Simulation summary

* Pb2CoPO6 (space group Fm-3m): vdW-DF2 conventional cell volume 488.6 Å³, number of atoms in the cell 40
* MnCd8Ge7P16 (space group I-4): r²SCANh unit cell volume 1430 Å³, number of atoms in the cell 64
* B2 AuZn (space group Pm-3m): r2SCAN meta-GGA unit cell volume (2 atoms) 31.49 Å³
* CdMgZn3O5 (space group P1): r2SCAN meta-GGA cell volume V 126.3 Å³, number of formula units Z 1
* CaLaMg2 (space group Fm-3m): r2SCAN meta-GGA cell volume (16 atoms) 503.2 Å³, volume per atom 31.45 Å³
* Ti2RuAl (space group P4/mmm): MACE-MPA-0 (machine-learned potential) unit-cell volume 60.57 Å³, number of atoms in the cell 4, volume per atom 15.14 Å³
* Ag2CuAu9 (space group C2/m): EAM (force field) unit-cell volume 395.0 Å³, number of atoms in the cell 24
* InBiTe2 (space group R3m): r2SCAN meta-GGA cell volume V (hexagonal axes, 12 atoms) 426.4 Å³
* Y2Sc2C3 (space group I213): r²SCAN+rVV10 volume of the conventional unit cell 443.5 Å³, number of atoms in the cell 28
* NdOI (space group P4/nmm): MACE-MPA-0+D3(BJ) (machine-learned potential) unit cell volume 147.5 Å³, number of formula units Z 2
* BaNiS2 (space group P4/nmm): DFT (PBEsol) unit-cell volume 164.9 Å³, number of atoms in the cell 8, volume per atom 20.62 Å³
* Na3Ga3VO8 (space group C2/m): r²SCAN+U conventional cell volume 326.4 Å³, number of formula units Z 2